lutetium dititanate (Lu2Ti2O7) in P21, monoclinic was studied in HSE06, where its electronic part of the relative permittivity (εel) equals 4.63, its refractive index equals 2.15, its birefringence Δn equals 0.077, its sub-bandgap reflectance equals 0.133 and its electronic polarizability volume equals 16.3 Å³ per formula unit.

Within r2SCAN+rVV10 shifted to the HSE06 gap, MgSr2P2 in Cmc21, orthorhombic is found to have an index of refraction along a at a wavelength of 589 nm of 3.00, a real part of the refractive index for E ∥ b at 589 nm of 2.93 and a refractive index at 589 nm for light polarized along c of 3.01.

BaP8 in P-1, triclinic was studied in r2SCAN, where its high-frequency dielectric constant ε∞ (r2SCAN) equals 10.23.

Within r2SCAN+rVV10, CuMnFeTe3 in P21/m is found to have a total magnetic moment per atom of 0.11 Bohr magnetons per atom.

Within r2SCAN+rVV10, single-layer ZrNCl in contact with Pb(111) is found to have an unrelaxed W_sep of 0.318 J m-2, an interfacial spacing of 3.30 Å, a WF of the contact of 3.92 eV and a vacuum level shift on adding the 2D layer of 0.796 eV.

IrK2Rb2O4 in C2/m, monoclinic was studied in r2SCAN shifted to the HSE06 gap, where its 589 nm refractive index along an indicatrix axis inclined at 27° to a equals 1.70, its refractive index at 589 nm in a direction 22° from the b axis equals 2.04 and its principal index of refraction at λ = 589 nm with vibration direction 46° from c equals 2.05.

Within r2SCAN+rVV10 with HSE06 band edges, a Sb-on-Te antisite defect in LaSb3Te6 in P21/m, monoclinic (at (0.13, 0.25, 0.48), Wyckoff 2e, for the growth condition that minimizes the defect's E_f) is found to have a defect formation energy with EF halfway between the VBM and CBM of 0.24 eV.

Within r2SCAN with HSE06 band edges, a Ba substitutional on Sr in strontium dinitrate (Sr(NO3)2) in Pa-3, cubic (at the chemical potentials of the host's decomposition phases) is found to have a charge-state 0 formation energy (EF at the VB maximum) of 0.23 eV, a charge-state -1 formation energy (EF at the VB maximum) of 6.17 eV and a charge-state -2 formation energy (EF at the VB maximum) of 12.52 eV.

orthorhombic Sb2Se3(100) with an orthorhombic YGe3(010) overlayer was studied in r2SCAN+rVV10 (remark: this method failed a lab check: work of separation), where its W_sep equals 1.69 J m-2.

A B substitutional on Si in spodumene (AlLiSi2O6) (defect formation energy minimized over growth conditions) was studied in r2SCAN with HSE06 band edges (remark: further charges may be stable), where its defect formation energy with EF halfway between the VBM and CBM equals 0.11 eV.

Within r2SCAN, SnY2N in P63/mmc, hexagonal is found to have an ε2^inter(3 eV) of 9.5 and an ε2^inter(5 eV) of 6.3.

Within r2SCAN, Pt2LaCa in Amm2, orthorhombic is found to have a stiffness matrix element C44 of 25.1 GPa, a stiffness matrix element C55 of 39.9 GPa and a stiffness matrix element C66 of 36.1 GPa.

Within r2SCAN, Bi2HoO4I in P4/mmm, tetragonal (at T = 300 K) is found to have a 50% quantile of the κL-weighted phonon frequency distribution for a 100 nm grain size of 73 cm-1 and a 90% quantile of the κL-weighted phonon frequency distribution for a 100 nm grain size of 306 cm-1.

Within r2SCAN, Hf3Au5 in P4/mmm (on the lattice of Ti3Au5) is found to have a density of states within about 0.2 eV of the Fermi energy of 0.467 states/eV per atom.

Within r2SCAN, In3RuY in Pm-3m, cubic is found to have a 400–700 nm absorption cross section per volume of a sphere in water in the small-particle limit of 14 μm²/μm³ and a 700–1350 nm absorption cross section per volume of a sphere in water in the small-particle limit of 4.4 μm²/μm³.

Within r2SCAN, NpCa2O5 in Cmcm, orthorhombic is found to have a density of states effective mass for electrons of 16 m₀, an effective conduction band density of states (300 K) of 1.6e+21 per cm³, an energy offset of the next same-spin conduction band of 0.03 eV, an effective hole mass of 36 m₀, a mh* (DOS) of 21 m₀ and an effective density of states at the valence band edge at room temperature of 2.5e+21 per cm³.

Within r2SCAN+rVV10, Pu3ScRb4S8 in R-3m, rhombohedral is found to have an ab-plane effective electron mass of 6.3 m₀.

Within PBEsol, Zn3Pb2Mg2S7 in Cm, monoclinic is found to have an E_f of -0.80 eV atom⁻¹.

Within r2SCAN, Ga2RuSc in P21/m, monoclinic is found to have a density of states at the Fermi level of 0.42 per eV per atom.

Within PBEsol with the coupling to phonons, YCa2Te3 in P4/nmm, tetragonal is found to have an electronic specific heat coefficient γ of 4.32 mJ/(mol K²).

Within r2SCAN+rVV10, amorphous Si62Al38 oxynitride with 10% N (remark: a learned potential made the glass) is found to have a specific heat capacity in the harmonic approximation at 500 K of 0.985 J/(g K) and a specific heat capacity in the harmonic approximation at 600 K of 1.05 J/(g K).

Within r2SCAN+U+rVV10, MnAl2I4Br4 in C2/m is found to have an energy above hull (E_hull) of 9 meV atom⁻¹, a ρ of 4.06 g/cm³ and an E_form (SOC) of -0.994 eV atom⁻¹.

Ru2SeS3 in P21 was studied in r2SCAN shifted to the HSE06 gap, where its 589 nm refractive index along an indicatrix axis inclined at 43° to a equals 4.06, its real part of the refractive index for E ∥ b at 589 nm equals 4.08 and its principal index of refraction at λ = 589 nm with vibration direction 42° from c equals 4.12.

RbNa2TaO4 in I-42m was studied in HSE06, where its calculated E_gap equals 5.57 eV.